When FeNbMoO6 [P42nm] is calculated with r²SCAN+U, the cell volume is 205.4 Å³ and the number of atoms in the cell is 18.